BaEr$_2$Si$_3$O$_{10}$ [P2$_1$/m, #11] was studied in r2SCAN, where its mean Bader atomic volume of barium equals 24.8 Å3, its mean Bader atomic volume of erbium equals 12.9 Å3, its mean Bader atomic volume of silicon equals 2.8 Å3 and its mean Bader atomic volume of oxygen equals 15.4 Å3.
YPd$_2$Pt [P4/mmm, #123] was studied in r2SCAN, where its electric field gradient V$_{zz}$ at Y equals 1.71 ×10²¹ V/m², its yttrium electric field gradient (EFG) asymmetry parameter equals 0.00, its electric field gradient V$_{zz}$ at Pd equals -8.89 ×10²¹ V/m², its palladium electric field gradient (EFG) asymmetry parameter equals 0.03, its absolute value of the nuclear quadrupole coupling constant of palladium equals 142 MHz and its position of the highest-frequency peak in the palladium NQR spectrum equals 42.5 MHz.
Within r2SCAN+U, Ag$_3$Ni$_3$PtO$_8$ [C2/m, #12] is found to have an elastic stiffness constant C$_{46}$ of 0.5 GPa.
MgZn2Te3 [Cc] was studied in r2SCAN (remark: signs depend on the cell's orientation), where its SHG coefficient d$_{33}$ equals -40.3 pm/V, its SHG coefficient d$_{12}$ equals -26.9 pm/V, its SHG coefficient d$_{11}$ equals 26.9 pm/V, its SHG coefficient d$_{32}$ equals 19.4 pm/V, its SHG coefficient d$_{31}$ equals 18.7 pm/V and its SHG coefficient d$_{13}$ equals -0.17 pm/V.
Within r2SCAN, Ti2FeIn [P4/mmm] is found to have a ħω_p of 3.08 eV, a square root of the mean-square Fermi velocity of 3.31 ×10⁵ m/s, a resistivity–mean free path product (ρλ) of 18.2 ×10⁻¹⁶ Ω m², a smallest intraband plasma frequency of 2.34 eV, a largest principal plasma frequency of 3.39 eV and a resistivity scaling figure of merit ρλ for the best axis of 15.9 ×10⁻¹⁶ Ω m².
Within HSEsol, CsRbLi$_2$Te$_2$ [P4mm, #99] is found to have a computed band gap of 3.02 eV.
CoNi3 [I4/mmm] was studied in r2SCAN + SOC, where its MAE density equals 0.69 MJ/m³, its magnetocrystalline anisotropy (MCA) equals 0.045 meV per magnetic atom, its magnetic anisotropy field H$_K$ equals 1.6 T, its hardness parameter κ equals 0.85, its theoretical (BH)_max equals 236 kJ/m³ and its spin magnetization μ₀M equals 1.09 T. Measurements on CoNi3 (Fm-3m) find a saturation moment per atom of 0.9 μB (extrapolated to 0 K and infinite field, magnetic induction).
Rb$_3$Fe$_2$S$_4$ [Pnma, #62] (temp. 300 K) was studied in r2SCAN+rVV10, where its upper cut-off frequency enclosing 50% of the integrated spectral thermal conductivity κ(ω) for 100 nm grains equals 33 cm^-1 and its upper cut-off frequency enclosing 90% of the integrated spectral thermal conductivity κ(ω) for 100 nm grains equals 120 cm^-1.